Simulation summary

- rhombohedral Au2Nb3Zr3 (R32, #155): DFT (PBEsol) unit cell volume (hexagonal axes) 447.8 Å³, number of atoms in the cell 24
- trigonal titanium dioxide (P3121, #152): rigid-ion Morse (force field) unit cell volume 172.7 Å³, number of formula units Z 3
- NaBaBS3 (P21/c): r2SCAN+rVV10 unit cell volume 541.4 Å³, number of atoms in the cell 24
- LaIr2Al2 (I4/mmm): r2SCAN meta-GGA unit cell volume (10 atoms) 190.9 Å³
- monoclinic WMo3S4Se4 (Pm, #6): rev-vdW-DF2 unit cell volume 231.4 Å³, number of formula units Z 1
- rhombohedral lithium hexafluoroantimonate (R-3, #148): DFT (PBEsol) unit cell volume (hexagonal axes) 367.5 Å³, number of formula units Z 3
- hexagonal Ni2BaGe (P63/mmc, #194): SevenNet-l3i5 (machine-learned potential) unit cell volume (Z = 2) 169.3 Å³, volume per atom 21.16 Å³
- CuPt-ordered AlGaAs2 (R3m, #160): DFT (PBE) unit cell volume (hexagonal axes) 285.4 Å³, number of atoms in the cell 12
- trigonal Bi4PbS7 (P-3m1, #164): r2SCAN+rVV10 unit cell volume (Z = 1) 313.7 Å³, volume per atom 26.14 Å³
- cubic Pa3Si (Pm-3m, #221): r2SCAN meta-GGA unit cell volume (Z = 1) 87.60 Å³, volume per atom 21.90 Å³
- V2S3Se (Pm): HSE06+D3(BJ) unit cell volume 100.7 Å³, number of atoms in the cell 6, volume per atom 16.79 Å³
- monoclinic AgSr6N (C2/m, #12): DFT (PBEsol) unit cell volume 611.7 Å³, number of atoms in the cell 16, volume per atom 38.23 Å³
- tetragonal CdCoLa2Mg (P4/mmm, #123): mBEEF unit cell volume 134.1 Å³, number of atoms in the cell 5
- rhombohedral HgCdTe2 (R-3m, #166): DFT (PBEsol) unit cell volume (hexagonal axes) 325.8 Å³, number of formula units Z 3
- monoclinic PdNiV4 (P2/m, #10): r2SCAN meta-GGA unit cell volume (Z = 1) 77.52 Å³
- hexagonal Mo2CAl (P-6m2, #187): r2SCAN meta-GGA unit cell volume (4 atoms) 52.28 Å³
- cubic BiGa4Sb3 (P-43m, #215): DFT-LDA unit cell volume 230.9 Å³, number of formula units Z 1
- D019 SnTi3: DFT-LDA unit cell volume 134.2 Å³, number of formula units Z 2, volume per atom 16.77 Å³
- trigonal Sn2Ga4Be2SiO14 (P31, #144): HSE06 hybrid DFT unit cell volume (69 atoms) 660.3 Å³
- Rb4HBr2Cl (P2/m): r2SCAN+rVV10 unit cell volume 287.0 Å³, number of formula units Z 1, volume per atom 35.87 Å³
- monoclinic Pt4SrBa5 (C2/m, #12): r2SCAN meta-GGA unit cell volume 772.8 Å³, number of atoms in the cell 20
- rhombohedral Sn2Te3S (R-3m, #166): DFT (PBEsol) unit cell volume (hexagonal axes, 36 atoms) 1068 Å³
- orthorhombic Ba2Pd3SiZn4 (C222, #21): r2SCAN meta-GGA unit cell volume (20 atoms) 416.7 Å³
- Zr4Si2CN (P-3m1): DFT (PBEsol) unit cell volume (8 atoms) 123.6 Å³